DFT results

GaBAs2 [P-4m2] / PET-OMAD-S+D3(BJ) (machine-learned potential) / unit cell volume (4 atoms): 69.31 Å³ / volume per atom: 17.33 Å³